Computed values

Al2B2BaO7 (R32) was studied in derived from AFQMC on cohesion (with the RPA's size correction), where its correlation contribution to the cohesive energy equals 1.71 eV per atom.